NaBaIrF6 (sodium barium iridium fluoride) (P312)
functional: HSE06
calculated least direct gap: 4.76 eV
calculated band gap with spin-orbit coupling: 4.35 eV
calculated least direct gap with spin-orbit coupling: 4.37 eV

Cs4NpBr7 (cesium neptunium bromide) (C2/m)
functional: HSE06
calculated least direct gap: 3.55 eV

Tm3CrO6 (thulium chromium oxide) (R-3)
functional: HSE06
remark: 4f levels left out
calculated least direct gap: 4.89 eV

ZnGa2SnN4 (Pmn21)
functional: HSE06
calculated least direct gap: 2.08 eV

Na2Pd(NO3)4 (P2_1/c)
functional: HSE06
calculated least direct gap: 3.93 eV
calculated band gap with spin-orbit coupling: 3.91 eV

Cs3IO5 (Cmcm)
functional: HSE06
calculated least direct gap: 3.98 eV
calculated band gap with spin-orbit coupling: 3.98 eV
calculated least direct gap with spin-orbit coupling: 3.98 eV

GeSb2Te4 (R3m)
functional: HSE06
calculated least direct gap: 0.46 eV
calculated band gap with spin-orbit coupling: 0.00 eV

YCuSe2 (yttrium copper selenide) (Pnma)
functional: HSE06
calculated least direct gap: 2.26 eV
calculated band gap with spin-orbit coupling: 2.15 eV

K3Cu3Ta2Se8 (potassium copper tantalum selenide) (C2/c)
functional: HSE06
calculated least direct gap: 2.82 eV
calculated band gap with spin-orbit coupling: 2.67 eV
calculated least direct gap with spin-orbit coupling: 2.78 eV

Ba2PdO3 (Immm)
functional: HSE06
calculated least direct gap: 2.15 eV

barium dioxide (P2_1/c)
functional: HSE06
calculated least direct gap: 4.44 eV
calculated band gap with spin-orbit coupling: 4.41 eV

La2B8O15 (P2/c)
functional: HSE06
calculated least direct gap: 7.12 eV

CsRbRuF6 (cesium rubidium ruthenium fluoride) (P312)
functional: HSE06
calculated least direct gap: 2.53 eV

BiMgInBr6 (bismuth magnesium indium bromide) (P-31c)
functional: HSE06
calculated least direct gap: 3.12 eV
calculated band gap with spin-orbit coupling: 2.10 eV
calculated least direct gap with spin-orbit coupling: 2.15 eV

C6H16GeI2P2 (P-1)
functional: r²SCAN+rVV10
calculated least direct gap: 2.99 eV
calculated band gap with spin-orbit coupling: 2.91 eV

Ca2CoO4 (calcium cobalt oxide) (P2_1/c)
functional: HSE06
calculated least direct gap: 3.11 eV
density: 3.67 g/cm³
energy above competing phases: 75 meV/atom